Calculated properties

DFT (r2SCAN) predicts that B2 Ga1 Mg2 Ni5 (space group P4/mbm, #127) has a Ni–B nearest-neighbor distance of 2.04 Å, a Mg–B nearest-neighbor distance of 2.48 Å and a Ni–Ga nearest-neighbor distance of 2.49 Å.

DFT (r2SCAN) gives La2 Pd4 Sn3 (space group Cmce, #64) a Pd–Sn nearest-neighbor distance of 2.71 Å and a La–Pd nearest-neighbor distance of 2.97 Å.

r2SCAN+U gives Ba1 F8 Na2 U1 (space group P1, #1) a Na–F nearest-neighbor distance of 2.22 Å, a U–F nearest-neighbor distance of 2.25 Å and a Ba–F nearest-neighbor distance of 2.59 Å.

DFT (r2SCAN) predicts that MoFe3 (space group Pm-3n) has a Fe–Fe nearest-neighbor distance of 2.33 Å and a Mo–Fe nearest-neighbor distance of 2.61 Å.

DFT (r2SCAN) gives Pd7Cu2 (space group P-31m) a Pd–Cu nearest-neighbor distance of 2.67 Å and a Pd–Pd nearest-neighbor distance of 2.68 Å.

r2SCAN+rVV10 gives Al1 Br6 Cs2 Li1 (space group Fm-3m, #225) an Al–Br nearest-neighbor distance of 2.52 Å, a Li–Br nearest-neighbor distance of 2.77 Å and a Cs–Br nearest-neighbor distance of 3.74 Å.

DFT (r2SCAN) gives Sc1 Zn2 Zr6 (space group C2/m, #12) a Sc–Zn nearest-neighbor distance of 2.79 Å and a Zr–Zn nearest-neighbor distance of 2.88 Å.

DFT (r2SCAN) gives Ca1 Cu2 Ga2 (space group I4/mmm, #139) a Cu–Ga nearest-neighbor distance of 2.42 Å and a Ca–Cu nearest-neighbor distance of 3.25 Å.

DFT (r2SCAN) gives Ga5 Pt2 Sc4 (space group P2/m, #10) a Pt–Ga nearest-neighbor distance of 2.62 Å, a Ga–Ga nearest-neighbor distance of 2.65 Å and a Sc–Pt nearest-neighbor distance of 2.70 Å.

DFT (r2SCAN) gives PaOsSn (space group P-62m) an Os–Sn nearest-neighbor distance of 2.74 Å and a Pa–Os nearest-neighbor distance of 3.00 Å.

r2SCAN+rVV10 predicts that Ag12 Sn1 Te7 (space group R-3, #148) has an Ag–Te nearest-neighbor distance of 2.74 Å and a Sn–Te nearest-neighbor distance of 3.13 Å.

DFT (r2SCAN) predicts that Cu2 S1 Se2 Zr1 (space group C2/m, #12) has a Cu–S nearest-neighbor distance of 2.34 Å, a Cu–Se nearest-neighbor distance of 2.40 Å and a Zr–S nearest-neighbor distance of 2.52 Å.

DFT (r2SCAN) gives Al4 Hf1 Nb2 (space group I4/mmm, #139) an Al–Al nearest-neighbor distance of 2.62 Å, a Nb–Nb nearest-neighbor distance of 2.71 Å and a Hf–Al nearest-neighbor distance of 2.89 Å.

r2SCAN+rVV10 predicts that C13H9CdN5S5 (space group P-1, #2) has a N–H nearest-neighbor distance of 1.07 Å, a C–H nearest-neighbor distance of 1.08 Å, a C–N nearest-neighbor distance of 1.17 Å, a C–S nearest-neighbor distance of 1.63 Å and a Cd–N nearest-neighbor distance of 2.26 Å.

DFT (r2SCAN) gives Li8 Pb3 (space group R-3m, #166) a Li–Pb nearest-neighbor distance of 2.83 Å and a Li–Li nearest-neighbor distance of 2.84 Å.

DFT (r2SCAN) gives Ga1 In3 N4 (space group Cm, #8) a Ga–N nearest-neighbor distance of 1.97 Å and an In–N nearest-neighbor distance of 2.11 Å.

r2SCAN+rVV10 gives C15H11CrNO3 (space group P-1, #2) a H–C nearest-neighbor distance of 1.08 Å, a C–O nearest-neighbor distance of 1.16 Å, a N–C nearest-neighbor distance of 1.34 Å, a C–C nearest-neighbor distance of 1.39 Å and a Cr–C nearest-neighbor distance of 1.81 Å.

DFT (r2SCAN) gives Li2 Na1 O4 P1 (space group Pnma, #62) a P–O nearest-neighbor distance of 1.54 Å, a Li–O nearest-neighbor distance of 1.94 Å and a Na–O nearest-neighbor distance of 2.26 Å.

DFT (r2SCAN) gives NaLiCO3 (space group P-62m) a C–O nearest-neighbor distance of 1.29 Å, a Li–O nearest-neighbor distance of 1.91 Å and a Na–O nearest-neighbor distance of 2.39 Å.

DFT (r2SCAN) predicts that Ag1 F4 Na2 (space group P21/c, #14) has an Ag–F nearest-neighbor distance of 2.09 Å and a Na–F nearest-neighbor distance of 2.24 Å.

DFT (r2SCAN) predicts that Ag1 Mg2 N1 (space group Cmcm, #63) has a Mg–N nearest-neighbor distance of 2.09 Å and an Ag–Ag nearest-neighbor distance of 2.70 Å.

DFT (r2SCAN) predicts that Ba3 Pb5 (space group Cmcm, #63) has a Pb–Pb nearest-neighbor distance of 3.17 Å and a Ba–Pb nearest-neighbor distance of 3.54 Å.

DFT (r2SCAN) predicts that Mg1 O6 Sn1 Y2 (space group R3, #146) has a Sn–O nearest-neighbor distance of 2.04 Å, a Mg–O nearest-neighbor distance of 2.06 Å and an Y–O nearest-neighbor distance of 2.23 Å.

r2SCAN+rVV10 gives C8H2Cl2O4Zn (space group P21/c) a H–C nearest-neighbor distance of 1.08 Å, a C–O nearest-neighbor distance of 1.25 Å, a C–C nearest-neighbor distance of 1.38 Å, a C–Cl nearest-neighbor distance of 1.72 Å and a Zn–O nearest-neighbor distance of 1.92 Å.